Calculated properties

Within r²SCAN+rVV10 with HSE06 band edges, P63/m PrBr3(10-10) on P63/mmc MoSe2(0001) (remark: 4f levels left out) is found to have a valence band offset of the film with respect to the substrate of -2.33 eV and a conduction band offset of the film with respect to the substrate of 0.575 eV.
Within r²SCAN+rVV10, TlPbInBr6 (P-31c) is found to have a hole effective mass in the ab plane of 1.2 mₑ and a c-axis hole mass mh,c of 1.3 mₑ.
amorphous Si47Al29Li17Ba7 oxide was studied in r²SCAN+rVV10 (remark: a learned potential made the glass), where its clamped-ion relative permittivity equals 2.47 and its static dielectric constant κ equals 6.93.
Au4SnSiBi4 (Pm) (biaxial ε∥ = +1.5%, (001) plane) was studied in DFT (r2SCAN), where its atomic volume equals 26.5 Å³/atom.
Within r²SCAN with HSE06 band edges, a Ta_Al center in YAG (Y3Al5O12) (Ia-3d) (position 16a, x/a = 0, y/b = 0, z/c = 0) is found to have a (2+/+) defect level above the top of the valence band of 4.71 eV, a (2+/+) defect level below the bottom of the conduction band of 1.54 eV, a (+/0) defect level above the top of the valence band of 5.48 eV, a (+/0) defect level below the bottom of the conduction band of 0.77 eV, a (0/-) defect level above the top of the valence band of 5.75 eV and a (0/-) defect level below the bottom of the conduction band of 0.50 eV.
Within DFT (r2SCAN), Rh6IrCu (C2/m) is found to have a bare intraband plasma frequency ħω_p of 4.57 eV, a lowest unscreened intraband plasma energy over electric-field directions of 4.47 eV, a ħω of the lowest plasmon of 8.89 eV, a negative of the ratio of the real to the imaginary part of the permittivity at 633 nm of 1.1, a percentage of solar radiation absorbed by an opaque slab of 18 % and a light transmittance τv of a 10 nm layer of 10 %.
CeHTe (P6_3/mmc) was studied in DFT (r2SCAN), where its dNN(Ce–H) equals 2.42 Å and its dNN(Ce–Te) equals 3.27 Å.
Within r²SCAN+rVV10, NaRe2O2Cl6 (Immm) is found to have a wavelength of the dip in reflectivity of 510 nm and a dip reflectance of 22 %.